Computed values

- Ni₃Ta₄ in P6/mmm, No. 191: PBEsol+DMFT Sommerfeld coefficient 16.625 mJ/(mol K²)
- YTiGe in P4/nmm: PBEsol+DMFT Sommerfeld coefficient 8.385 mJ/(mol K²)
- Al₅Co₂Ir₂Pd in C2/m, No. 12: PBEsol+DMFT Sommerfeld coefficient 26.77 mJ/(mol K²)
- FeHf₂Mn₃ in R-3m, No. 166: PBEsol+DMFT Sommerfeld coefficient 63.84 mJ/(mol K²)